Calculated properties

| Crystal | Space group | measured | Theory | Formation energy [eV per atom] |
|---|---|---|---|---|
| TlPbBr3 | Cmcm | - | HSEsol | -0.95 |
| rock-salt CoO | - | formation enthalpy -55.2 kcal/mol (298 K) | r2SCAN | -1.08 |